* AlP2Sb in P3m1: PBEsol (remark: doubtful: the cell is unstable against strain in DFT) elastic constant C11 95.29 GPa, elastic constant C12 42.53 GPa, elastic constant C13 16.71 GPa, elastic constant C33 43.87 GPa, elastic constant C44 -25.65 GPa
* MgSe2Zn in R-3m: SevenNet-l3i5 (machine-learned potential) elastic constant C11 99.95 GPa, elastic constant C12 65.00 GPa, elastic constant C13 43.35 GPa, elastic constant C33 115.5 GPa, elastic constant C44 9.49 GPa
* AuSn3 in Pm-3m: PET-OMAD-S (machine-learned potential) elastic constant C11 60.64 GPa, elastic constant C12 64.50 GPa, elastic constant C44 12.52 GPa
* CaP6 in Pm-3m: PBEsol (remark: doubtful: the cell is unstable against strain in DFT) elastic constant C11 42.79 GPa, elastic constant C12 38.07 GPa, elastic constant C44 -24.78 GPa
* Nb2W3 in I4/mmm: SevenNet-0 (machine-learned potential) elastic constant C11 284.4 GPa, elastic constant C12 234.8 GPa, elastic constant C13 211.9 GPa, elastic constant C33 293.4 GPa, elastic constant C44 -16.36 GPa
* CuFeOTe in P3m1: CHGNet 0.3.0 (machine-learned potential) (remark: not the ground state) elastic constant C11 91.88 GPa, elastic constant C12 68.14 GPa, elastic constant C13 35.66 GPa, elastic constant C33 -0.34 GPa, elastic constant C44 0.53 GPa
* Ca6GaN5 in P63/mcm, at the lattice parameters of Sr6GaN5: MACE-MPA-0 (machine-learned potential) elastic constant C11 59.19 GPa, elastic constant C12 30.34 GPa, elastic constant C13 -10.51 GPa, elastic constant C33 111.0 GPa, elastic constant C44 0.15 GPa
* Si2TaTi in P4/mmm: MACE-MPA-0 (machine-learned potential) (remark: doubtful: the cell is unstable against strain in DFT) elastic constant C11 258.4 GPa, elastic constant C12 72.72 GPa, elastic constant C13 155.2 GPa, elastic constant C33 253.6 GPa, elastic constant C44 60.15 GPa
* Al3Co in P4/mmm: PET-OMat-S (machine-learned potential) elastic constant C11 221.4 GPa, elastic constant C12 83.70 GPa, elastic constant C13 27.14 GPa, elastic constant C33 156.7 GPa, elastic constant C44 -19.69 GPa
* SbAl3As4 in P-43m: PET-MAD-S 1.6 (machine-learned potential) elastic constant C11 72.93 GPa, elastic constant C12 50.49 GPa, elastic constant C44 -76.86 GPa
* bcc scandium: SevenNet-0 (machine-learned potential) elastic constant C11 39.02 GPa, elastic constant C12 43.29 GPa, elastic constant C44 12.44 GPa
* KSnO3 in P4mm: PBE+D3 elastic constant C11 101.3 GPa, elastic constant C12 59.91 GPa, elastic constant C13 27.22 GPa, elastic constant C33 44.25 GPa, elastic constant C44 19.96 GPa